Computed values

With PET-OMAD-S (machine-learned potential), we obtain for Ru₄Al₃Sn (Im3̄m, no. 229) a unit cell volume (Z = 2) of 223.5 Å³.

Calculations on Cd2ZnSeSTe (C2) with PBEsol yield a unit cell volume of 642.7 Å³ and a number of atoms in the cell of 24.

Calculations on KLiSe (P4/nmm, no. 129) with LDA yield a unit cell volume of 134.7 Å³ and a number of formula units Z of 2.

With PET-OMat-S (machine-learned potential), we obtain for Ni₂GeSi (P2₁/m, no. 11) a unit cell volume of 103.2 Å³ and a number of formula units Z of 2.

With r²SCAN, we obtain for B2 PtAl (Pm3̄m, no. 221) a unit cell volume (Z = 1) of 28.82 Å³.

With PBE, we obtain for YMnO₃ (P6₃cm, no. 185) a unit cell volume (30 atoms) of 376.5 Å³.

With EAM (force field), we obtain for Pt₄Ag (I4/m, no. 87) a unit cell volume of 150.4 Å³, a number of atoms in the cell of 10 and a volume per atom of 15.04 Å³.

With r²SCAN, we obtain for Bi₅SbAs₆ (Cm, no. 8) a unit cell volume (24 atoms) of 703.1 Å³ and a volume per atom of 29.30 Å³.

Calculations on PtAg₅ (P4/mmm, no. 123) with LDA yield a unit cell volume of 94.91 Å³, a number of atoms in the cell of 6 and a volume per atom of 15.82 Å³.

With PBEsol, we obtain for YSc₃Sb₃Te (Amm2, no. 38) a unit cell volume (16 atoms) of 408.4 Å³ and a volume per atom of 25.53 Å³.

With r2SCAN+D4, we obtain for Bi4Ge5Te11 (Cm) a unit cell volume of 1265 Å³ and a number of formula units Z of 2.

With PBEsol, we obtain for HfZr₂TiN₄ (Pmm2, no. 25) a unit cell volume (8 atoms) of 89.02 Å³.

Calculations on Ga₂TeSe (P3m1, no. 156) with PBEsol+D3 yield a unit cell volume of 215.3 Å³, a number of atoms in the cell of 8 and a volume per atom of 26.92 Å³.

Calculations on HfMo₅ (P4/mmm, no. 123) with PET-MAD-S 1.6 (machine-learned potential) yield a unit cell volume of 99.30 Å³, a number of atoms in the cell of 6 and a volume per atom of 16.55 Å³.

Calculations on BaPbTi2O6 (I4mm) with LDA yield a unit cell volume (20 atoms) of 244.8 Å³.

Calculations on β-As₂Te₃ with r2SCAN+rVV10 yield a unit cell volume (hexagonal axes) of 423.8 Å³ and a number of atoms in the cell of 15.

With r²SCAN, we obtain for ScTi₃ (P6₃/mmc, no. 194) a unit cell volume (8 atoms) of 151.1 Å³ and a volume per atom of 18.89 Å³.

With r²SCAN, we obtain for NiGa₂Se₄ (P3̄m1, no. 164) a unit cell volume of 163.0 Å³, a number of atoms in the cell of 7 and a volume per atom of 23.28 Å³.

Calculations on CdZn3SeTe3 (R3m) with PBEsol yield a unit cell volume (hexagonal axes) of 670.8 Å³ and a number of atoms in the cell of 24.

Calculations on Au₃Cu₅ (Cmmm, no. 65) with PBEsol yield a unit cell volume (16 atoms) of 216.9 Å³ and a volume per atom of 13.56 Å³.

Calculations on FeRh₂Al₃ (P3̄m1, no. 164) with r²SCAN yield a unit cell volume (6 atoms) of 76.38 Å³.

Calculations on NaGaSe2 (I4/mcm) with PBEsol yield a unit cell volume (Z = 4) of 359.1 Å³.

With r2SCAN+D3(BJ), we obtain for Mg₂Bi₃SbO₁₂ (Cmm2, no. 35) a unit cell volume of 439.6 Å³, a number of formula units Z of 2 and a volume per atom of 12.21 Å³.

Calculations on Ca₂RuNbO₆ (I4/m, no. 87) with PBE yield a unit cell volume of 242.3 Å³ and a number of atoms in the cell of 20.

With r2SCAN+D4, we obtain for GaF₂ (Pc, no. 7) a unit cell volume (Z = 4) of 175.3 Å³ and a volume per atom of 14.61 Å³.

With PET-MAD-S 1.6 (machine-learned potential), we obtain for TiWRu₃Al₃ (Pmm2, no. 25) a unit cell volume (8 atoms) of 115.6 Å³ and a volume per atom of 14.45 Å³.

With r²SCAN, we obtain for ZnS (P6₃/mmc, no. 194) a unit cell volume of 65.64 Å³ and a number of formula units Z of 2.

With PBEsol, we obtain for ScBSb₂ (P3m1, no. 156) a unit cell volume of 89.95 Å³ and a number of formula units Z of 1.

With PBE+U, we obtain for perovskite DyNiO₃ (Pnma, no. 62) a unit cell volume of 218.8 Å³, a number of atoms in the cell of 20 and a volume per atom of 10.94 Å³.

Calculations on Ti4CoAg (P4/mmm) with WC yield a unit cell volume of 91.67 Å³, a number of atoms in the cell of 6 and a volume per atom of 15.28 Å³.

With r²SCAN, we obtain for Y3MgRu (Fmmm) a unit cell volume of 1047 Å³ and a number of formula units Z of 8.

With r2SCAN+rVV10, we obtain for Zn₂SbBF₄ (P2₁2₁2₁, no. 19) a unit cell volume (32 atoms) of 566.4 Å³.